* YCuSTe in P2₁/c: PBEsol cell volume V 331.9 Å³, number of atoms in the cell 16, volume per atom 20.75 Å³
* In3Al2GaP6 in C2/m: HSE06 cell volume V (24 atoms) 440.5 Å³, volume per atom 18.35 Å³